First-principles data

formula; symmetry; method; result
Al3CuNi; Imm2; GGA-PBEsol; "cell volume 130.7 Å³; number of formula units Z 2; volume per atom 13.07 Å³"
Cu2Ga2Sn; P-3m1; r²SCAN; "cell volume (5 atoms) 87.06 Å³; volume per atom 17.41 Å³"
FIrTe; P3m1; r²SCAN+rVV10; "cell volume 55.63 Å³; number of formula units Z 1"
CuPd2Sn4; C2/m; GGA-PBEsol; "cell volume 286.3 Å³; number of atoms in the cell 14"
AlB2-type vanadium diboride; P6/mmm; MACE-MPA-0 (a learned potential that was trained on PBE), at its own relaxed structure and not DFT's; "cell volume 23.49 Å³; number of formula units Z 1"
Ba3HfO9Zr2; P4/mmm; r²SCAN; "cell volume 221.0 Å³; number of formula units Z 1; volume per atom 14.73 Å³"
C2Ge3Hg; P3m1; r²SCAN; "cell volume 101.0 Å³; number of atoms in the cell 6"
B82 InNi2; -; PET-OMat-S (machine-learned potential); "cell volume 84.05 Å³; number of atoms in the cell 6"